SrAg2GeSeS3 (space group P1)
functional: HSE06 + spin-orbit coupling
intrinsic Seebeck coefficient at 600 K with DOS scattering: -606 μV K⁻¹
intrinsic Seebeck coefficient at 900 K with DOS scattering: -351 μV K⁻¹

cubic RuYb2H6 (space group Fm-3m), T = 300 K
functional: r2SCAN meta-GGA
percentage ratio of third-order to harmonic forces under classical thermal sampling: 19

orthorhombic Ga4Te3 (space group Pnnm)
functional: r2SCAN+rVV10
calculated lowest direct bandgap: 0.40 eV
calculated band gap with SOC: 0.37 eV

orthorhombic RuVB2 (space group Pmc21)
functional: r2SCAN meta-GGA
remark: the magnetic order is undecided
largest site-resolved magnetic moment: 0.47 Bohr magnetons
magnetization: 0.00 T
abs((N_↑ − N_↓)/(N_↑ + N_↓)) at E_F: 0.00 %
lowest energy among non-FM spin configurations, referenced to FM: 0.0 meV per magnetic atom

(110)-oriented tetragonal NiRu2GeSi2 surface (space group P4/mmm), 6.3 Å thick layer
functional: vdW-DF2
vacuum work function: 4.8 eV

tetragonal AlFe5Ti4 (space group P4/mmm)
functional: r2SCAN meta-GGA
calculated energy gap: 0.0 eV

hexagonal Cu4Ti3Ge2 (space group P-62m)
functional: HSE06 hybrid DFT
average DOS within approximately ±0.2 eV of the Fermi level: 0.348 states/eV per atom

Rb2LiBP2 (space group C2/m)
functional: r2SCAN+rVV10
energy above the convex hull: 42 meV per atom
cohesive energy: 3.33 eV/atom
theoretical density: 2.64 g/cm³

trigonal Al2Ga2P3Sb (space group P3m1)
functional: DFT (PBEsol)
remark: without LO-TO splitting
maximum zone-center phonon frequency (no LO-TO splitting): 426 cm-1

trigonal AlCdNaCl6 (space group P312)
functional: r2SCAN+rVV10
V_zz(Al): -0.04 ×10²¹ V/m²
asymmetry parameter of the electric field gradient at Al: 0.00
absolute value of eQV_zz/h at the aluminum nucleus: 0.143 MHz
max. NQR freq. (Al): 0.043 MHz
V_zz(Cl): -10.4 ×10²¹ V/m²
asymmetry parameter of the electric field gradient at Cl: 0.77

Tl2Se3 (space group C2/c)
functional: r2SCAN meta-GGA
volume: 29 A^3/atom

Sr3Ga2P4 (space group C2/c), Fe on Ga's site
functional: r2SCAN with HSE06 band edges
emission FWHM at room temperature for hole capture in charge state -1: 0.27 eV

monoclinic SrBaAs6 (space group Cm), negative charge carriers (e⁻)
functional: HSE06 + spin-orbit coupling
thermopower at 900 K for a doping level of 1e+18 cm⁻³: -7 μV K⁻¹
thermopower at 900 K for a doping level of 1e+19 cm⁻³: -23 μV K⁻¹
thermopower at 900 K for a doping level of 1e+20 cm⁻³: -126 μV K⁻¹
thermopower at 900 K for a doping level of 1e+21 cm⁻³: -89 μV K⁻¹

orthorhombic TlLi2F5 (space group Cmcm)
functional: r2SCAN meta-GGA
hole effective mass along the c axis: 1.0 mₑ

tetragonal GaIr5Y2B2 (space group P4/mbm)
functional: r2SCAN meta-GGA
average QTAIM charge of Y: 1.74 e
average QTAIM charge of Ir: -0.82 e
average QTAIM charge of Ga: 0.59 e
average QTAIM charge of B: 0.01 e

orthorhombic NbTaAuSb3 (space group I212121)
functional: HSE06 hybrid DFT
remark: doubtful: it includes the strain energy of another functional's geometry
E_f: -0.2 eV/atom

orthorhombic ZnFe2Ti2 (space group Immm)
functional: r2SCAN meta-GGA
PDOS(E_F) of titanium 3d orbitals per eV per atom of Ti: 0.89
PDOS(E_F) of iron 3d orbitals per eV per atom of Fe: 0.69
PDOS(E_F) of zinc 3d orbitals per eV per atom of Zn: 0.016

2H-SnS2 (space group P-3m1), V_S, growth conditions most conducive to defect formation
functional: r2SCAN+rVV10 with HSE06 band edges
remark: further charges may be stable
formation energy at the VBM for charge state +2: -1.29 eV
formation energy at the VBM for charge state +1: 0.26 eV
formation energy at the VBM for charge state 0: 1.76 eV

tetragonal Co2HfP2 (space group I4/mmm)
functional: r2SCAN meta-GGA
resistivity–mean free path product along the worst axis: 36.4 ×10⁻¹⁶ Ω m²

orthorhombic Nb2CaLi2O7 (space group Imm2)
functional: r2SCAN + spin-orbit coupling
valence-band spin splitting: 0.00 meV
conduction-electron spin splitting: 5 meV
conduction-band spin-splitting constant α: 0.14 eV Å

rhombohedral Am2ON (space group R-3m)
functional: r2SCAN meta-GGA
unscreened intraband plasma energy: 2.32 eV
smallest principal Drude plasma energy ħω_p: 1.99 eV
first (lowest) plasmon energy: 13.81 eV
total solar absorptance of an opaque surface: 66 %
visible transmittance T_vis at a film thickness of 10 nm: 51 %
energy width ΔE of the hyperbolic window: 0.00 eV

monoclinic Ga3AsTe2Se (space group Cm)
functional: r2SCAN+rVV10
elastic stiffness C46: 5.6 GPa

film of Sr2PdO3(001) (Immm) on Al2O3(0001) (R-3c)
functional: r2SCAN+rVV10
work of interfacial separation: 2.28 J m-2
shortest distance across the interface: 1.79 Å
interface dipole: -2.54 eV

Ba2ZnGeN (space group P21/m)
functional: r2SCAN+rVV10
E_f: -0.6 eV/atom